Calculated properties

Within PET-OMat-S (machine-learned potential), V3PdCu (I4mm) (+1.5% biaxial strain in the (001) plane) is found to have an average volume per atom of 13.7 Å³/atom.